{"compound": "YCuF6", "space_group": "R-3m, #166", "method": "SevenNet-0 (machine-learned potential)", "heat of formation [eV/atom]": -2.5}
{"compound": "Sn2TeS6", "space_group": "P-31m, #162", "method": "SCAN", "remark": "doubtful: it includes the strain energy of another functional's geometry", "heat of formation [eV/atom]": -0.3}
{"compound": "CaFeSn2O6", "space_group": "P42/nmc, #137", "method": "r²SCAN+U", "Ca-projected mean phonon frequency [1/cm]": 205, "Fe-projected mean phonon frequency [1/cm]": 195, "Sn-projected mean phonon frequency [1/cm]": 214, "O-projected mean phonon frequency [1/cm]": 429}
{"compound": "6R-TaSe2", "system": "ε = +1% along [11-20], all other strain components zero", "method": "HSE06+D3(BJ)", "N(E) within ~0.2 eV of EF [states/eV per atom]": 0.440, "energy relative to the unstrained structure [meV/atom]": 1.102, "uniaxial tensile stress (negative in compression) [GPa]": 1.803}